First-principles data

Stillinger-Weber (force field) gives CdHg2ZnTeS3 in Amm2 a unit cell volume of 412.4 Å³, a number of atoms in the cell of 16 and a volume per atom of 25.77 Å³. r2SCAN+rVV10 gives TlLaTiO4 in P4/nmm a unit cell volume (14 atoms) of 208.3 Å³. r2SCAN predicts that RhSr2Na in R-3m, No. 166 has a unit cell volume (hexagonal axes, Z = 3) of 474.7 Å³. PBEsol gives In4Sb3As in P-43m, No. 215 a unit cell volume of 264.0 Å³ and a number of formula units Z of 1. PET-OMat-S (machine-learned potential) predicts that CoTiSr2Ba2O8 in Amm2, No. 38 has a unit cell volume of 403.6 Å³ and a number of atoms in the cell of 28. r2SCAN gives Ta4NiP in Cccm a unit cell volume (24 atoms) of 370.1 Å³. r2SCAN gives ZnCd2S3 in Cmc21, No. 36 a unit cell volume (24 atoms) of 558.5 Å³ and a volume per atom of 23.27 Å³. LDA predicts that ZnCdS2 in P3m1, No. 156 has a unit cell volume of 168.0 Å³ and a number of formula units Z of 2. r2SCAN+rVV10 gives C9H10EuNO12 in P-1, No. 2 a unit cell volume of 651.4 Å³ and a number of formula units Z of 2. PBEsol gives NiPt2ZrGe4 in Pm, No. 6 a unit cell volume (8 atoms) of 131.7 Å³. rev-vdW-DF2 predicts that tin(IV) sulfide in R-3m, No. 166 has a unit cell volume (hexagonal axes) of 621.7 Å³ and a number of atoms in the cell of 27. r2SCAN gives NiNdSb in P4/nmm, No. 129 a unit cell volume of 134.9 Å³, a number of formula units Z of 2 and a volume per atom of 22.48 Å³. PBEsol predicts that ZnCr2C in R-3m, No. 166 has a unit cell volume (hexagonal axes, 12 atoms) of 129.0 Å³. MACE-MPA-0 (machine-learned potential) gives Sc4PdAg in Cmmm a unit cell volume of 256.5 Å³ and a number of formula units Z of 2. r2SCAN+rVV10 predicts that PdCs2Br2F2 in Pmm2, No. 25 has a unit cell volume of 211.4 Å³, a number of atoms in the cell of 7 and a volume per atom of 30.20 Å³. B3PW91 gives TlPSSe2 in Immm, No. 71 a unit cell volume of 592.9 Å³ and a number of formula units Z of 4. PET-OMat-S (machine-learned potential) predicts that TiCoCu2Se4 in I-42m, No. 121 has a unit cell volume of 352.0 Å³, a number of formula units Z of 2 and a volume per atom of 22.00 Å³. PET-OMat-S (machine-learned potential) predicts that Nb5As6 in P63/mcm, No. 193 has a unit cell volume of 419.2 Å³ and a number of atoms in the cell of 22. r2SCAN predicts that Pb4SrBaO6 in Amm2, No. 38 has a unit cell volume of 508.4 Å³, a number of formula units Z of 2 and a volume per atom of 21.19 Å³. r2SCAN gives half-Heusler PtTmSb a unit cell volume (Z = 4) of 276.0 Å³. PBEsol predicts that Cu2PtMn in P4/mmm, No. 123 has a unit cell volume (4 atoms) of 51.68 Å³. PBEsol predicts that WHfB2 in Amm2, No. 38 has a unit cell volume (Z = 2) of 89.76 Å³. MS0 gives CuAg3Br4 in P-43m a unit cell volume (Z = 1) of 226.9 Å³. vdW-DF-cx predicts that beta-gallium(II) selenide in P63/mmc, No. 194 has a unit cell volume of 195.1 Å³, a number of atoms in the cell of 8 and a volume per atom of 24.39 Å³.